Calculated properties

Zr2ScB2N2 (R-3m, rhombohedral), spin-orbit: if heavy by phonons alone in r²SCAN, at 300 K => phonon-limited resistivity at 300 K in r2SCAN, with any correction for spin-orbit coupling 12.57 μΩ cm, mean free path of electrons at 300 K in r2SCAN, with any correction for spin-orbit coupling 15.1 nm
GaPt2 (Fm-3m, cubic), spin-orbit: if heavy by the Boltzmann equation for a metal (on r²SCAN's electron-phonon coupling, with PBEsol's spin-orbit correction) => phonon-limited resistivity at 300 K in r2SCAN, with any correction for spin-orbit coupling 4.74 μΩ cm, phonon-limited resistivity at 300 K along the best direction in r2SCAN, with any correction for spin-orbit coupling 4.74 μΩ cm, ratio of the highest to the lowest resistivity by direction in r2SCAN, with any correction for spin-orbit coupling 1.00, mean free path of electrons at 300 K in r2SCAN, with any correction for spin-orbit coupling 25.7 nm, Drude lifetime of the electrons at 300 K 21.9 fs, resistivity at 300 K of a square wire 8 nm wide in r2SCAN, with any correction for spin-orbit coupling 20.8 μΩ cm